Simulation summary

According to DFT-r2SCAN, intermetallic Sr₂Pt₅Zn₅ in No. 47 has a mean Bader effective charge QB of Sr of 1.41 e, a mean Bader effective charge QB of Pt of -0.88 e and a mean Bader effective charge QB of Zn of 0.32 e. At the r2SCAN+rVV10 level, Rb₂CdU₂Se₆ (rubidium cadmium uranium selenide) in No. 12 shows a Cd 4d PDOS at EF (states/eV/Cd atom) of 0.001, a U 6d PDOS at EF (states/eV/U atom) of 0.064, a U 5f PDOS at EF (states/eV/U atom) of 1.04 and a Se 4p PDOS at EF (states/eV/Se atom) of 0.050. According to DFT-r2SCAN, MgTiPd2Sb2 in I-42d has an effective mass of electrons in the (001) plane of 0.91 m_e and an effective mass of electrons along the crystallographic c axis of 12 m_e. At the DFT-HSE06 level, the Mg–vacancy complex (Mg(Ga)–V(Ga)) in zinc-blende gallium monoarsenide in No. 216 (remark: Mg_Ga–v_Ga(0) can rearrange into a lower defect; the host may rearrange around Mg_Ga–v_Ga(0); Mg_Ga–v_Ga can rearrange into a lower defect) shows a metastable acceptor ionization energy (0/-1) of 0.61 eV and a metastable acceptor level (0/-1) below Ec of 0.74 eV. According to DFT-r2SCAN, Na₂TiTeO₆ in No. 146 (-2.4% biaxial strain in the (0001) plane) has a wavenumber of the lowest-lying optical phonon at the Brillouin zone centre (negative if imaginary) of 164.3 cm⁻¹. According to DFT-r2SCAN, intermetallic Mn₆CoRu in No. 65 has a ρ of 7.55 g/cc, an E_hull (compound itself excluded from the hull) of 23 meV atom⁻¹, a cohesive energy per atom of 3.94 eV/atom and an electronic density of states at the Fermi level N(EF) of 0.35 per eV per atom. According to r2SCAN+rVV10, Tl₂AcS₈ (thallium actinium sulfide) in No. 12 has a formation enthalpy of -0.64 eV/atom. According to DFT-HSE06, a Eu atom occupying an Al site in Al₄₀O₆₀ glass (remark: this method missed its lab check; a learned potential made the glass) has a standard deviation over sites of the vertical charge transition level above the VBM, charge 0 to -1 of 0.26 eV and a standard deviation over sites of the vertical charge transition level above the VBM, charge -1 to 0 of 0.21 eV. At the DFT-r2SCAN level, Sr₇O(BO₃)₄ in No. 15 shows a convex hull distance ΔE_hull of 49 meV atom⁻¹, a cohesive energy per atom of 6.13 eV/atom and a ρ of 4.36 g/cc. At the r2SCAN+U+rVV10 level, V₆O₅F₁₉ in No. 8 shows a rigidity modulus of 25.2 GPa, a modulus of elasticity of 59.1 GPa, a lateral contraction ratio ν of 0.17, a ρ of 3.48 g/cc, a modulus of hydrostatic compression of 25.7 GPa and a universal anisotropy index A^U of 1.2. At the r2SCAN+rVV10 level, WTe₄Cl in No. 2 shows a convex hull distance ΔE_hull of 21 meV atom⁻¹, a cohesive energy per atom of 3.54 eV/atom, a ρ of 6.87 g/cc and a formation enthalpy with spin-orbit coupling of -0.235 eV/atom. According to PBEsol+DMFT, PdNiTe₄ (palladium nickel telluride) in No. 10 has a largest long-lived d-shell local moment in the paramagnetic state of 0.082 μB, a max. d-shell μ_inst of 1.013 μB and a quasi-particle mass in units of the bare band mass of 1.091. According to DFT-r2SCAN, orthorhombic CaHfO3 in Pnma has a percentage change in lattice constant a for a volume change of 1% of 0.29, a percentage b-axis strain at 1% volumetric strain of 0.35 and a linear strain along c (%) per 1% increase in volume of 0.36. According to r2SCAN and r2SCAN+rVV10, PdH6C4O4 in P21/m (remark: has imaginary modes) has an electronic contribution to the dielectric constant of 2.78, a refractive index n of 1.67, a birefringence of 0.113, a normal-incidence reflectance below the band gap of 0.063, an electronic polarizability αe of 14.4 Å³ per formula unit and a highest polar LO phonon frequency of 3181 cm⁻¹. At the r2SCAN+rVV10 level, Sr2Y4Sb3N2 in I4/mmm shows an interband contribution to ε2 at 0.5 eV of 5.6, an interband contribution to ε2 at 0.75 eV of 6.5, an interband contribution to ε2 at 1 eV of 4.8, an interband contribution to ε2 at 1.25 eV of 4.5, an interband contribution to ε2 at 1.5 eV of 5.5 and an interband contribution to ε2 at 2 eV of 6.0. Experimentally, Ca2ThSi8O20 (I422) has a refractive index of 1.568 (ekanite, single crystal, at 589 nm, along c, natural crystalline, non-metamict). According to DFT-HSE06, ekanite (Ca₂ThSi₈O₂₀) has an electronic contribution to the dielectric constant of 2.56, a refractive index n of 1.60, a birefringence of 0.012, a normal-incidence reflectance below the band gap of 0.053 and an electronic polarizability αe of 34.3 Å³ per formula unit. According to DFT-r2SCAN, intermetallic PtZn₂ in No. 62 has a reflectivity (450 nm) of 52 %, a reflectivity (550 nm) of 68 %, a reflectivity (633 nm) of 74 % and a reflectivity (650 nm) of 75 %. At the r2SCAN+rVV10 with HSE06 band edges level, a Te monovacancy in ordered CuAlTe₁.₅S₀.₅ in No. 5 (site 2a at 0 0.73 0) (remark: further charges may be stable) shows a transition level (+2/0) above Ev of 0.48 eV, a transition level (+2/0) below Ec of 1.58 eV, an acceptor ionization energy (0/-1) of 1.15 eV, an acceptor level (0/-1) below Ec of 0.91 eV, a double acceptor level (-1/-2) above Ev of 1.64 eV and a double acceptor level (-1/-2) below Ec of 0.42 eV. At the r2SCAN + SOC level, disodium dimolybdate (Na₂Mo₂O₇) in No. 64 shows a valence-band spin splitting of 0.00 meV, a valence-band spin-splitting strength αv of 0.00 eV Å, a spin-orbit-induced spin splitting in the conduction band of 0.00 meV and a spin-splitting strength α in the conduction band of 0.00 eV Å. At the DFT (LDA) level, CuPdAgIn in Pmm2 shows a DOS within ~0.2 eV of EF of 0.339 states/eV per atom. According to PET-MAD-S 1.6 (machine-learned potential), Fr₂ZnF₅ (francium zinc fluoride) in No. 123 (+2% uniaxial strain along [110], other dimensions held) has a wavenumber of the lowest-lying optical phonon at the Brillouin zone centre (negative if imaginary) of 36.47 cm⁻¹. At the r2SCAN+rVV10 level, HgPb2Sb2 in R-3m shows a volume of 29.7 A^3/atom. At the DFT-r2SCAN level, intermetallic Mn₅Ni₈Sn₃ in No. 166 shows a Sn 5p orbital occupancy per atom of 3.4 and an occupied Sn 5p band center relative to the Fermi level of -4.36 eV. At the DFT-r2SCAN level, Zr₄₅Ti₂₀Mo₆Si₂₉ glass (remark: a learned potential made the glass; this method failed its lab check) shows a κ_total at 300 K of 4.24 W/m·K, a ke (T = 300 K) of 3.69 W/m·K and a κph at 300 K of 0.55 W/m·K. According to DFT-HSE06, BaCrS₂ (barium chromium sulfide) in No. 129 has a DOS effective mass m*_DOS (holes) of 1.7 m_e and an effective valence band density of states (300 K) of 5.7e+19 cm^-3. According to DFT-r2SCAN, MnPd6Ga2 in C2/m has a rigidity modulus of 34.7 GPa, a modulus of elasticity of 97.3 GPa, a lateral contraction ratio ν of 0.40, a ρ of 10.5 g/cc, a modulus of hydrostatic compression of 164 GPa and a universal anisotropy index A^U of 3.1. At the DFT-r2SCAN level, Fe7Ni5P4 in P1 shows a magnetization M of 1.09 μ_B/atom. According to DFT-r2SCAN, SrPd₇Bi₂P₂ (strontium palladium bismuth phosphide) in No. 12 has a Sr 4d PDOS at EF (states/eV/Sr atom) of 0.27, a Pd 4d PDOS at EF (states/eV/Pd atom) of 0.26, a Bi 6s PDOS at EF (states/eV/Bi atom) of 0.075, a Bi 6p PDOS at EF (states/eV/Bi atom) of 0.46 and a P 3p PDOS at EF (states/eV/P atom) of 0.47. According to DFT-r2SCAN, K₂UTeO₇ in No. 14 has a bulk modulus B0 of 52 GPa. According to DFT-r2SCAN, YRh2Zn2 in P4/mbm has a ħω_p of 3.99 eV, an rms band velocity at the Fermi level of 6.40 ×10⁵ m/s, an electrical resistivity times electron MFP of 20.4 ×10⁻¹⁶ Ω m², a smallest principal plasma frequency of 3.01 eV, a highest plasma frequency ωp in any direction of 4.40 eV and a ρλ product along the best axis of 17.1 ×10⁻¹⁶ Ω m². According to DFT-r2SCAN, Ru-99 Mossbauer data on intermetallic RuRh₅Ga₆ in No. 71 has an isomeric shift of ruthenium referred to Ru metal of -0.66 mm/s and a Ru quadrupole coupling constant of 0.05 mm/s. According to r2SCAN+rVV10 with HSE06 band edges, monolayer MoSi₂N₄ in contact with Os(10-10) (remark: this method failed a lab check: a barrier's change between two contacts, against spectra) has a φBn of 0.515 eV and a φBp of 1.862 eV.